Formula & Space group & Functional & Result \\
\hline
Ca$_2$GeSe$_4$ & No. 40 & r2SCAN & cell volume 747.1 Å³; number of atoms in the cell 28 \\
wurtzite AlP & - & PBEsol & cell volume (4 atoms) 81.88 Å³ \\
C40 NbSi$_2$ & No. 180 & r2SCAN & cell volume (Z = 3) 130.9 Å³ \\
Y$_4$C$_5$ & No. 55 & PBEsol & cell volume 280.4 Å³; number of atoms in the cell 18 \\